[PET-OMat-S (machine-learned potential)] Mg₃Zn₃Ga₄N₈ in C2: cell volume = 440.0 Å³, number of formula units Z = 2
[rVV10] Ca₂CdIBr₅ in Cm: cell volume = 587.2 Å³, number of formula units Z = 2, volume per atom = 32.62 Å³
[r²SCAN] TaFeN4 in P21212: cell volume (Z = 2) = 107.4 Å³
[PET-OMat-S (machine-learned potential)] Mn₂FeCoNi₁₂ in Pmmm: cell volume (Z = 1) = 177.8 Å³, volume per atom = 11.12 Å³